Simulation summary

compound	space group	system	functional	result
mullite-type Bi2Ga2Al2O9	-	-	r2SCAN	average on-site force constant of Bi 245 N/m; average on-site force constant of Ga 293 N/m; average on-site force constant of Al 411 N/m; average on-site force constant of O 237 N/m
Hf2N2S	#164	at 300 K	r2SCAN	a-axis lattice thermal conductivity 16 W m⁻¹ K⁻¹; κL,b 16 W m⁻¹ K⁻¹; κL,c 8.5 W m⁻¹ K⁻¹
Y2CuO2	I4/mmm	-	MACE-MPA-0 (machine-learned potential)	single-crystal elastic constant C44 11.16 GPa; Poisson's ratio (Voigt–Reuss–Hill average) 0.271
MgRuCuSn	#216	-	r2SCAN	mean atomic volume 15.6 Å³ per atom
SrMnPtO6	#149	at 300 K	r2SCAN	phonon frequency at which cumulative κ_lat reaches 50% of the total 65 1/cm; phonon frequency at which cumulative κ_lat reaches 90% of the total 178 1/cm
Bi2Si2O7	#12	-	r2SCAN	directional harmonic mean hole mass ⟨1/mh*⟩⁻¹ 0.924 m0
Ag2AlBS4	#82	-1.5% biaxial strain in the (001) plane	MACE-MPA-0 (machine-learned potential)	energy relative to the unstrained structure 2.168 meV per atom; average in-plane stress (tensile positive) -1.218 GPa
PrCu2Si2	#139	-	r2SCAN	Fermi-level DOS projected onto Pr 5d orbitals (per eV per Pr atom) 0.39; Fermi-level DOS projected onto Cu 3d orbitals (per eV per Cu atom) 0.087; Fermi-level DOS projected onto Si 3p orbitals (per eV per Si atom) 0.24